First-principles data

Co6GaAl5 in Cmmm
functional: r2SCAN
vibrational free energy (50 K): 50 meV/atom
vibrational free energy (100 K): 49 meV/atom
vibrational free energy (200 K): 40 meV/atom
vibrational free energy (298 K): 21 meV/atom
vibrational free energy (600 K): -74 meV/atom
vibrational free energy (1000 K): -258 meV/atom